Calculated properties

Sr5Sn2As6 [Pbam], at 300 K / r2SCAN+rVV10 / 50% quantile of the κL-weighted phonon frequency distribution for a 100 nm grain size 50 cm-1 / 90% quantile of the κL-weighted phonon frequency distribution for a 100 nm grain size 112 cm-1
Ru3MgSc4 [P4/mmm] / r2SCAN meta-GGA / bulk modulus B0 94 GPa
ZrLa2CaO6 [R-3] / r2SCAN meta-GGA / O-site Vzz 2.44 ×10²¹ V/m² / quadrupole asymmetry parameter for oxygen 0.46 / abs(CQ) for O 1.51 MHz / max. NQR freq. (O) 0.437 MHz
AuCuTa [P-6m2] / r2SCAN meta-GGA / per-atom electron population of the occupied Ta(5d) states 4.2 / barycentre of the filled part of the Ta 5d band referenced to the Fermi energy -2.81 eV / per-atom electron population of the occupied Cu(3d) states 9.7 / barycentre of the filled part of the Cu 3d band referenced to the Fermi energy -3.46 eV / per-atom electron population of the occupied Au(5d) states 9.5 / barycentre of the filled part of the Au 5d band referenced to the Fermi energy -6.03 eV
Al2Ge [P4/nmm] / r2SCAN meta-GGA / net magnetic moment μ 0.00 μ_B/atom
PtFe2Nb [P4/mmm] / r2SCAN meta-GGA / per-atom electron population of the occupied Nb(4d) states 4.3 / barycentre of the filled part of the Nb 4d band referenced to the Fermi energy -3.38 eV / per-atom electron population of the occupied Fe(3d) states 6.8 / barycentre of the filled part of the Fe 3d band referenced to the Fermi energy -2.54 eV / per-atom electron population of the occupied Pt(5d) states 8.9 / barycentre of the filled part of the Pt 5d band referenced to the Fermi energy -4.57 eV
tungsten sulfoselenide (WSeS) [P-3m1], point defect H_i, in the growth regime where the defect forms most readily / r2SCAN+rVV10 with HSE06 band edges / formation energy E_f of the defect with charge +1 for a Fermi level at the top of the valence band 1.34 eV / formation energy E_f of the defect with charge -1 for a Fermi level at the top of the valence band 3.50 eV
GaSb/GaSb0.125As0.875 heterostructure, strained to GaAs0.4375Sb0.5625 (001) / HSE06+SOC / band offset CBM(GaAs0.875Sb0.125) − CBM(GaSb) -0.680 eV / band offset VBM(GaSb) − VBM(GaAs0.875Sb0.125) 0.518 eV / calculated energy gap of GaSb 0.666 eV / calculated energy gap of GaSb0.125As0.875 0.505 eV
diamond-cubic Ge [Fd-3m], C on Ge's site next to P on Ge's site / HSE06 hybrid DFT / association energy (> 0 is attractive) for C_Ge^{0} + P_Ge^{+} -> (C_Ge-P_Ge)^{+} -0.46 eV / association energy (> 0 is attractive) for C_Ge^{0} + P_Ge^{+} + e⁻ -> (C_Ge-P_Ge)^{0} -0.13 eV / association energy (> 0 is attractive) for C_Ge^{0} + P_Ge^{+} + 2 e⁻ -> (C_Ge-P_Ge)^{-} 0.06 eV
GaAgZr2 [Fm-3m] / r2SCAN meta-GGA / per-atom electron population of the occupied Ga(4p) states 2.6 / barycentre of the filled part of the Ga 4p band referenced to the Fermi energy -2.28 eV
CrSrNaF6 [P21/c] / r2SCAN+U / fully spin-polarised energy range at the top of the valence band 2.32 eV / conduction band edge splitting ΔEc between spin channels 0.82 eV
Au5Ac [P6/mmm] / r2SCAN meta-GGA / crystal density 15.40 g/cm^3 / energy above the convex hull of competing phases 28 meV per atom / atomization energy per atom 3.94 eV atom⁻¹ / DOS at EF 0.49 per eV per atom
Al2AgO3Cl [Cm] / HSE06 hybrid DFT / calculated band gap Eg 3.30 eV
Na on CdS(000-1) / r2SCAN meta-GGA / specific interfacial energy -2.72 J m⁻²
TiPdGe [P-62m] / r2SCAN+SOC / density of states within about 0.2 eV of the Fermi energy 0.487 states/eV per atom
Cs3KPt2H4 [P-4m2] / PET-OMAD-S (machine-learned potential) / heat of formation -0.31 eV atom⁻¹